Simulation summary

When the (110) surface of cubic HfNbMn2 (Fm-3m, no. 225) (4.3 Å slab) is calculated with DFT-r2SCAN (remark: doubtful), the workfunction is 4.1 eV. When the (100) surface of tetragonal BaMnRuP2 (I-4m2, no. 119) (3.9 Å slab) is calculated with rMS-RPBEl, the workfunction is 3.9 eV. We ran DFT-r2SCAN on the (010) surface of monoclinic U2Mo3Si4 (P21/c, no. 14) (terminated by UMo over Si) and found that its workfunction is 3.1 eV. We ran DFT-r2SCAN on the (010) surface of orthorhombic cobalt diantimonide (terminated by Sb over Co) and found that its workfunction is 4.8 eV. We ran r2SCAN+rVV10 on the (110) surface of tetragonal RhPd4Ni4 (I4/mmm, no. 139) (11.2 Å slab) and found that its workfunction is 4.9 eV. We ran N12 on a (111) thin film of Ni6Zn2N (thickness: approx. 12 Å, indexing: ordered cell) and found that its workfunction is 4.9 eV. We ran HSEsol on the (110) surface of tetragonal Fe6PtPdNi2 (P4mm, no. 99) (5.6 Å slab) and found that its workfunction is 4.6 eV. When the (10-10) surface of hexagonal SrNi2Ge (P63/mmc, no. 194) (terminated by 2 Ge over SrNi2) is calculated with DFT-r2SCAN, the workfunction is 4.3 eV. We ran DFT-HSE06 on the (10-10) surface of rhombohedral Sc4AgCu2Ga (R-3m, no. 166) (5.4 Å slab) and found that its workfunction is 3.5 eV. When the (11-22) surface of hexagonal Nb5Ge3B (P63/mcm, no. 193) is calculated with DFT-r2SCAN, the workfunction is 4.3 eV. We ran DFT-r2SCAN on the (010) surface of orthorhombic Ti3CN2 (Immm, no. 71) and found that its workfunction is 3.1 eV. We ran DFT-r2SCAN on the (001) surface of tetragonal PdAuZn2 (P4/mmm, no. 123) (terminated by a half layer of Au over Zn) and found that its workfunction is 4.7 eV.